Computed values

LiNiFeO4 (P-1) was studied in r2SCAN, where its shear modulus equals 57 GPa and its Young's modulus equals 150 GPa.

Within r2SCAN, BaRu4Sn6 (I-42m) is found to have a shear modulus of 59.6 GPa, a Young's modulus of 152 GPa, a Poisson ratio of 0.28, a density of 8.61 g/cm³, a hydrostatic bulk modulus of 113 GPa and a universal anisotropy index of 0.17.